crystal, symmetry, case, functional, remark, result
Br2 Cl1 Y1, C2/m, -, r²SCAN+D3(BJ), doubtful, electron effective mass m* 1.35 m_e
Li2 Mg3 Si2, P4₂mc, -, r²SCANh, -, calculated E_gap 0.53 eV
C₁₂H₂₃NO₆, P1, -, r²SCAN+rVV10, -, calculated E_gap 4.99 eV
GaTi3N2, P63/mmc, (10-12) surface, r2SCAN, -, surface energy 1.97 J m⁻²
As1 Co1 O4, Pnc2, "iridium-for-cobalt substitution (Ir_Co), 1 out of 4", r2SCAN, -, a-axis lattice constant 4.803 Å; lattice constant b 4.272 Å; cell parameter along the c axis 5.316 Å; average distance from the dopant site to its 6 nearest neighbors 1.990 Å; volumetric strain based on volume per atom 3.508 %
Ge1 O5 Sc2, C2/c, "neutral oxygen vacancy defect (Vac_O), 8f site at (0.03, 0.31, 0.55), O-rich conditions", r2SCAN, -, formation energy without structural relaxation 5.07 eV; ΔM_tot 0.0 μB
VNiIr2, R-3m, -, r2SCAN, -, electric field gradient (EFG) Vzz at nickel nuclei -1.15 ×10²¹ V/m²; magnitude of e²qQ/h at the Ni site 4.51 MHz; highest-frequency Ni NQR line 2.27 MHz
Cs1 F6 Na1 Pb1, P312, "neutral interstitial fluorine (Fᵢ), 27-atom host supercell", GW (G0W0 from r²SCAN), -, calculated widest gap in the density of states around EF 6.897 eV; calculated occupied-unoccupied gap 6.897 eV